Computed values

La3LuO6 [Pm] by PET-OMat-S (machine-learned potential) → cell volume (10 atoms) 160.5 Å³
lithium indate [R-3m] by LDA → unit cell volume (hexagonal axes, Z = 3) 125.9 Å³
TaNb3Ni2 [Amm2] by HISS → unit-cell volume 182.2 Å³, number of formula units Z 2
BaSc2Si3O10 [P2_1/m] by r2SCAN → cell volume V 398.1 Å³, number of formula units Z 2, volume per atom 12.44 Å³
Ba3Hf2SnO9 [P-3m1] by MACE-MPA-0 (machine-learned potential) → unit cell volume (Z = 1) 221.4 Å³
TiSi3C4 [Pmm2] by PET-MAD-S 1.6 (machine-learned potential) → cell volume 87.90 Å³, number of atoms in the cell 8, volume per atom 10.99 Å³
hexagonal SrNiO3 [P63/mmc] by PET-OMat-S (machine-learned potential) → cell volume (10 atoms) 122.1 Å³
HfZr2S2Se4 [P3m1] by vdW-DF2 → unit-cell volume 244.0 Å³, number of formula units Z 1
double perovskite Sr2YSbO6 by r2SCANh → unit cell volume 279.0 Å³, number of formula units Z 2
CaLaZn2As2 [P-3m1] by optB88-vdW → volume of the unit cell 137.1 Å³, number of atoms in the cell 6, volume per atom 22.85 Å³
Ru2RhNi [P2/m] by r2SCAN+rVV10 → unit cell volume (4 atoms) 51.28 Å³
barium manganese tungstate [I4/mmm] by CHGNet 0.3.0 (machine-learned potential) (remark: not the ground state) → unit cell volume 289.6 Å³, number of atoms in the cell 20, volume per atom 14.48 Å³
NbFeGa [Pnma] by PBE → unit cell volume 178.7 Å³, number of formula units Z 4, volume per atom 14.89 Å³
Ti2Ta2Pt4Al5Cu3 [Fmm2] by r2SCAN → unit cell volume (Z = 4) 944.9 Å³
MnAs2O6 [P-31m] by PBEsol → unit cell volume 95.05 Å³, number of formula units Z 1
LaYCu4Si4 [Cmmm] by PBEsol → unit cell volume (20 atoms) 318.6 Å³
Co3Ni [Pm-3m] by r2SCAN → unit-cell volume (Z = 1) 42.76 Å³
NiSe [R3m] by PET-OMat-S (machine-learned potential) → volume of the unit cell (hexagonal axes, 18 atoms) 289.7 Å³
LiCuGa2Se2S2 [C2] by HSE06 → conventional cell volume (16 atoms) 335.3 Å³, volume per atom 20.96 Å³
SrCaAuBi [F-43m] by r2SCAN+rVV10 → volume of the conventional unit cell (Z = 4) 461.3 Å³
lithium aluminum disulfide [P3m1] by LDA → unit cell volume 75.80 Å³, number of formula units Z 1
CdPbS2 [P4/mmm] by LDA → cell volume V 89.53 Å³, number of formula units Z 1, volume per atom 22.38 Å³
MnP-type tungsten monophosphide by AM05 → volume of the unit cell (Z = 4) 114.0 Å³
Ge5Si3C6 [Cm] by r2SCAN → unit cell volume (28 atoms) 358.1 Å³, volume per atom 12.79 Å³